Calculated properties

[DFT (r2SCAN)] monoclinic TaLiS3 (C2/m, No. 12): conventional cell volume (Z = 4) = 410.6 Å³
[DFT (LDA)] trigonal Re2WS5Te (P3m1, No. 156): conventional cell volume (Z = 1) = 161.2 Å³, volume per atom = 17.91 Å³
[mBEEF] AgNiIn2Bi2 (F222): conventional cell volume (Z = 4) = 533.2 Å³
[DFT (PBE)] cubic OsSc2Si (Fm-3m, No. 225): conventional cell volume (16 atoms) = 272.0 Å³
[DFT (PBEsol)] hexagonal AgCu3Nb2 (P-6m2, No. 187): conventional cell volume (6 atoms) = 85.11 Å³, volume per atom = 14.19 Å³
[DFT (r2SCAN)] tetragonal Al6CuPt (P4/mmm, No. 123): conventional cell volume = 119.4 Å³, number of formula units Z = 1, volume per atom = 14.92 Å³
[SevenNet-l3i5 (machine-learned potential)] triclinic Ni2La3CaSi2 (P1, No. 1) (remark: doubtful: it relaxed to a cell whose proportions differ from the given one's by over 8%): conventional cell volume = 380.8 Å³, number of atoms in the cell = 16
[DFT (r2SCAN)] orthorhombic InZn3Ca (Cmme, No. 67): conventional cell volume (Z = 4) = 407.8 Å³
[DFT (PBEsol)] tetragonal AgBaSeF (P4/nmm, No. 129): conventional cell volume = 173.0 Å³, number of formula units Z = 2
[DFT (r2SCAN)] orthorhombic Ga3Cu4Mg2 (Cmce, No. 64): conventional cell volume (Z = 4) = 537.8 Å³
[PET-MAD-S 1.6 (machine-learned potential)] triclinic GaPdF6 (P-1, No. 2): conventional cell volume (Z = 1) = 96.90 Å³
[SCAN] monoclinic SnPbSTe (P2/m, No. 10): conventional cell volume = 232.2 Å³, number of formula units Z = 2
[DFT (r2SCAN)] monoclinic Ag6BiO11C (Cc, No. 9): conventional cell volume (Z = 4) = 996.4 Å³
[DFT (r2SCAN)] orthorhombic Ag2NbS8P2 (Pnma, No. 62): conventional cell volume = 2248 Å³, number of atoms in the cell = 104, volume per atom = 21.62 Å³
[mBEEF] hexagonal HgCdRb2Sb2 (P-6m2, No. 187): conventional cell volume = 227.9 Å³, number of atoms in the cell = 6, volume per atom = 37.98 Å³
[SOGGA] monoclinic Co4P4TeSe3 (Pc, No. 7): conventional cell volume = 349.8 Å³, number of formula units Z = 2